Computed values

Crystal	Space group	Method	Average Drude plasma frequency [eV]
orthorhombic Hf₄SiN₂	Cmcm, orthorhombic	r2SCAN, from the Fermi surface	2.86
Bi4InSe7	P-3m1	r2SCAN+rVV10, from the Fermi surface	1.52
Bi3Te2Se2	C2/m	r2SCAN+rVV10, from the Fermi surface	3.84